DFT results

[r2SCAN+rVV10] Fm-3m Au(111) on Pnma Ni2Si(001): separation work = 2.72 J m-2, d_min (film–substrate) = 2.49 Å, CPD = 0.76 eV
[r2SCAN+rVV10] InAs (110)/InGaAs2 (112) [zincblende (110)], fit 2: separation work = 1.45 J m-2, closest approach of atoms across the junction = 2.46 Å, potential step due to the interface dipole = -0.05 eV
[r2SCAN+rVV10] P42/n Zr3Ge(110) on Pm-3m MgPd(110): separation work = 2.98 J m-2, d_min (film–substrate) = 2.65 Å, CPD = -0.440 eV
[r2SCAN+rVV10] Y2BiO2 (001)/WO3 (001) (remark: this method failed a lab check: work of separation): separation work = 3.30 J m-2
[r2SCAN+rVV10] Fd-3m TiW(100) [bcc (100)] on Fm-3m HfN(100): separation work = 5.04 J m-2, d_min (film–substrate) = 2.14 Å, CPD = 1.63 eV
[r2SCAN+rVV10] InAs (100)/monoclinic Ga2O3 (100): separation work = 0.61 J m-2, d_min (film–substrate) = 2.28 Å, interfacial dipole shift = -0.11 eV
[r2SCAN+rVV10] Sn (100) bonded to Al2O3 (11−20) (corundum type) (remark: this method failed a lab check: a work of adhesion's change between two substrates): ideal work of separation (W_sep) = 0.59 J m-2, work of adhesion (capped at twice the metal surface energy) = 0.59 J m-2, Young's contact angle = 90 degrees [observed: Sn on Al2O3: work of adhesion 0.204 J/m² (liquid metal, at metal's melting point)]
[r2SCAN+rVV10] Li2S (110)/CuAlSe2 (110): separation work = 1.17 J m-2, d_min (film–substrate) = 2.31 Å, interfacial dipole shift = -1.52 eV
[r2SCAN+rVV10] F-43m CdTe(110) on Fm-3m MgO(100), fit 2: separation work = 0.233 J m-2, d_min (film–substrate) = 3.22 Å, interfacial dipole shift = 0.250 eV
[r2SCAN+rVV10] ScPt (110)/NdCd (110): separation work = 2.12 J m-2, d_min (film–substrate) = 2.96 Å, CPD = 0.184 eV
[r2SCAN+rVV10] Ba2ZrS4 (110)/RbHoS2 (0001): separation work = 0.24 J m-2, d_min (film–substrate) = 3.51 Å
[r2SCAN+rVV10] Ga2Te5 (101)/CuGaSe2 (110): separation work = 0.726 J m-2, d_min (film–substrate) = 2.44 Å, interfacial dipole shift = -0.208 eV
[r2SCAN+rVV10] YRh2 (110)/cubic ZnS (110) (remark: this method failed a lab check: work of separation): separation work = 1.86 J m-2
[r2SCAN+rVV10] Rb2O (111)/GeSb2Te4 (0001): separation work = 0.34 J m-2, d_min (film–substrate) = 3.63 Å, interfacial dipole shift = -2.43 eV
[r2SCAN+rVV10] P42/mnm MgF2(101) on P42/mnm MgH2(101), fit 3: separation work = 1.68 J m-2, d_min (film–substrate) = 1.97 Å, interfacial dipole shift = 0.201 eV
[r2SCAN+rVV10] VRh3 (111)/HfS2 (0001) (remark: this method failed a lab check: work of separation): separation work = 1.62 J m-2